Computed values

Q: What does r²SCAN+rVV10 give for Bi2SnTe4 (space group Cmcm)?
A: The EFG V_zz (Bi) is 3.28 ×10²¹ V/m², the asymmetry parameter of the electric field gradient at Bi is 0.68, the unsigned quadrupole coupling constant (QCC) of Bi is 33.4 MHz, the highest-frequency Bi NQR line is 5.36 MHz, the EFG V_zz (Sn) is 21.4 ×10²¹ V/m² and the asymmetry parameter of the electric field gradient at Sn is 0.19.

Task: estimate the DFT (r2SCAN) result for Rh2SrY (space group P4/mmm).
Answer: EFG V_zz (Sr) -4.10 ×10²¹ V/m², asymmetry parameter of the electric field gradient at Sr 0.00, unsigned quadrupole coupling constant (QCC) of Sr 30.2 MHz, highest-frequency Sr NQR line 5.04 MHz, EFG V_zz (Y) 2.36 ×10²¹ V/m² and asymmetry parameter of the electric field gradient at Y 0.00

Task: estimate the DFT (r2SCAN) result for BaW2O4(PO4)2 (space group P21/c).
Answer: EFG V_zz (P) -1.85 ×10²¹ V/m² and asymmetry parameter of the electric field gradient at P 0.61

Task: estimate the r²SCAN+rVV10 result for LaTe (space group P6_3/mmc).
Answer: EFG V_zz (La) -0.41 ×10²¹ V/m², asymmetry parameter of the electric field gradient at La 0.00, unsigned quadrupole coupling constant (QCC) of La 2.04 MHz, highest-frequency La NQR line 0.436 MHz, EFG V_zz (Te) -0.16 ×10²¹ V/m² and asymmetry parameter of the electric field gradient at Te 0.00

Task: estimate the r²SCAN+U result for Na2O5TiV (space group Cmc2_1).
Answer: EFG V_zz (Ti) 3.98 ×10²¹ V/m², asymmetry parameter of the electric field gradient at Ti 0.03, unsigned quadrupole coupling constant (QCC) of Ti 23.8 MHz, highest-frequency Ti NQR line 5.10 MHz, EFG V_zz (V) 4.24 ×10²¹ V/m² and asymmetry parameter of the electric field gradient at V 0.29

Q: What does DFT (r2SCAN) give for ScCuZn3 (space group P21/m)?
A: The EFG V_zz (Sc) is 0.88 ×10²¹ V/m², the asymmetry parameter of the electric field gradient at Sc is 0.33, the unsigned quadrupole coupling constant (QCC) of Sc is 4.67 MHz, the highest-frequency Sc NQR line is 0.990 MHz, the EFG V_zz (Cu) is 1.19 ×10²¹ V/m² and the asymmetry parameter of the electric field gradient at Cu is 0.20.

Q: What does DFT (r2SCAN) give for FeTiZn4 (space group F-43m)?
A: The EFG V_zz (Ti) is 0.00 ×10²¹ V/m², the EFG V_zz (Fe) is 0.00 ×10²¹ V/m², the EFG V_zz (Zn) is -0.79 ×10²¹ V/m², the asymmetry parameter of the electric field gradient at Zn is 0.00, the unsigned quadrupole coupling constant (QCC) of Zn is 2.33 MHz and the highest-frequency Zn NQR line is 0.699 MHz.

Task: estimate the r²SCAN+rVV10 result for Be2Cl6KTl (space group C2/c).
Answer: EFG V_zz (Be) 0.97 ×10²¹ V/m², asymmetry parameter of the electric field gradient at Be 0.07, unsigned quadrupole coupling constant (QCC) of Be 1.25 MHz and highest-frequency Be NQR line 0.624 MHz

Task: estimate the r²SCAN+U result for MgNi4O8 (space group R-3m).
Answer: EFG V_zz (Mg) -1.43 ×10²¹ V/m², asymmetry parameter of the electric field gradient at Mg 0.00, unsigned quadrupole coupling constant (QCC) of Mg 6.86 MHz and highest-frequency Mg NQR line 2.06 MHz

Task: estimate the DFT (r2SCAN) result for CaPdSb (space group P-6m2).
Answer: EFG V_zz (Ca) 0.04 ×10²¹ V/m², EFG V_zz (Pd) 11.7 ×10²¹ V/m², asymmetry parameter of the electric field gradient at Pd 0.00, unsigned quadrupole coupling constant (QCC) of Pd 186 MHz, highest-frequency Pd NQR line 55.9 MHz and EFG V_zz (Sb) 16.6 ×10²¹ V/m²

Q: What does r²SCAN+rVV10 give for C8H7BrClNO (space group P2_1/c)?
A: The EFG V_zz (O) is -14.6 ×10²¹ V/m², the asymmetry parameter of the electric field gradient at O is 0.32, the unsigned quadrupole coupling constant (QCC) of O is 9.05 MHz, the highest-frequency O NQR line is 2.66 MHz, the EFG V_zz (N) is -7.10 ×10²¹ V/m² and the asymmetry parameter of the electric field gradient at N is 0.44.

Q: What does DFT (r2SCAN) give for As2C2MnTi3 (space group P3m1)?
A: The EFG V_zz (Mn) is 0.17 ×10²¹ V/m², the asymmetry parameter of the electric field gradient at Mn is 0.00, the unsigned quadrupole coupling constant (QCC) of Mn is 1.33 MHz and the highest-frequency Mn NQR line is 0.399 MHz.